monoclinic Sr2PtIn2 (space group #12) | r²SCAN | elastic constant (C44) 25.5 GPa | elastic constant (C55) 23.5 GPa | elastic constant (C66) 16.9 GPa | elastic constant (C15) -2.9 GPa | elastic constant (C25) 6.0 GPa | elastic constant (C35) -1.0 GPa
monoclinic C14H11Br2N (space group #4) | r2SCAN+rVV10 | elastic constant (C46) -1.5 GPa
monoclinic ScZn11Al (space group #12) | r²SCAN | elastic constant (C46) 0.1 GPa
Pd5Au6Zn (space group Cmmm) | r²SCAN | elastic constant (C11) 195 GPa | elastic constant (C12) 143 GPa | elastic constant (C13) 153 GPa | elastic constant (C22) 193 GPa | elastic constant (C23) 155 GPa | elastic constant (C33) 186 GPa
monoclinic Cu4FeGe2S7 (space group #5) | r²SCAN | elastic constant (C46) -2.2 GPa
monoclinic RbBa2P5O15 (space group #7) | r²SCAN | elastic constant (C11) 73.0 GPa | elastic constant (C12) 24.5 GPa | elastic constant (C13) 31.4 GPa | elastic constant (C22) 67.2 GPa | elastic constant (C23) 33.4 GPa | elastic constant (C33) 62.7 GPa
C10H13O11Pr (space group P-1) | r2SCAN+rVV10 | elastic constant (C24) 1.2 GPa | elastic constant (C25) 1.6 GPa | elastic constant (C26) 3.1 GPa | elastic constant (C34) 1.3 GPa | elastic constant (C35) 4.1 GPa | elastic constant (C36) 5.7 GPa
orthorhombic Ca4Cu3Au (space group #25) | r²SCAN | elastic constant (C11) 58.8 GPa | elastic constant (C12) 33.9 GPa | elastic constant (C13) 30.9 GPa | elastic constant (C22) 72.3 GPa | elastic constant (C23) 33.0 GPa | elastic constant (C33) 64.0 GPa